With r2SCAN meta-GGA, we obtain for K2SnCl4I2 in I4/mmm (in the Rb2SnCl4I2 lattice) a mean nearest-neighbor separation of 2.845 Å and a mean K-site bond distance (CN = 12) of 3.816 Å.

With r2SCAN meta-GGA, we obtain for monoclinic barium bismuthate in C2/m (+4.5% [001] uniaxial strain, lateral dimensions fixed) a mean nearest-neighbor separation of 2.300 Å, a minimum distance from Bi to its nearest neighbors of 2.141 Å and a distance from bismuth to the furthest atom in its first coordination sphere of 2.359 Å.

Calculations on YAgS2 in P-421m (in the YAgSe2 lattice) with r2SCAN meta-GGA yield a mean nearest-neighbor separation of 2.706 Å and a mean S-site bond distance (CN = 5) of 2.789 Å.

Calculations on the (010) surface of Sc2WBiO8 in Cmmm (6.9-Å-thick slab) with r2SCAN meta-GGA yield a mean nearest-neighbor separation of 1.966 Å, a z_max − z_min of the slab's atomic positions of 6.315 Å and a shortest interatomic distance d_min of 1.798 Å.

With HSE06 hybrid DFT, we obtain for Zn2GeSiSb3P in P1 (in the Zn2GeSiSb3As lattice) a mean nearest-neighbor separation of 2.460 Å and a mean P-site bond distance (CN = 4) of 2.390 Å.

Calculations on ZrTiTe4 in P2/m (applied [010]–[100] shear of +1.8%) with r2SCAN+D3(BJ) yield a mean nearest-neighbor separation of 2.803 Å, a minimum distance from Ti to its nearest neighbors of 2.783 Å and a distance from titanium to the furthest atom in its first coordination sphere of 2.798 Å.

Calculations on a nanosheet of 2H-tantalum disulfide (4 ML) with r2SCAN+D3(BJ) yield a mean nearest-neighbor separation of 2.467 Å, a height difference Δz between the highest and lowest atoms of 21.56 Å and a mean layer spacing of 6.151 Å.

Calculations on AlGaTeSSe in Pc (applied [100]–[010] shear of +2.25%) with r2SCAN meta-GGA yield a mean nearest-neighbor separation of 2.380 Å, a minimum distance from Al to its nearest neighbors of 2.270 Å and a distance from aluminum to the furthest atom in its first coordination sphere of 2.669 Å.

With r2SCAN meta-GGA, we obtain for Pt4Te in P-421c a mean nearest-neighbor separation of 2.675 Å, a length of lattice vector a of 5.739 Å, a c lattice constant of 5.290 Å and a mean Te-site bond distance (CN = 8) of 2.678 Å.

With r2SCAN meta-GGA, we obtain for the (11-20) surface of Pt2Ag in P-3m1 (12.4-Å-thick slab) a mean nearest-neighbor separation of 2.701 Å, a z_max − z_min of the slab's atomic positions of 11.41 Å and a shortest interatomic distance d_min of 2.640 Å.

With r2SCAN meta-GGA, we obtain for the (10-10) surface of Sc3ZnGa3Ge2 in P-62m (17.6-Å-thick slab) a mean nearest-neighbor separation of 2.627 Å, a z_max − z_min of the slab's atomic positions of 16.17 Å and a shortest interatomic distance d_min of 2.515 Å.

Calculations on BaAlGaB2O7 in R3 (+2.4% [11-20] uniaxial strain, lateral dimensions fixed) with r2SCAN meta-GGA yield a mean nearest-neighbor separation of 1.571 Å, a minimum distance from Ga to its nearest neighbors of 1.753 Å and a distance from gallium to the furthest atom in its first coordination sphere of 1.874 Å.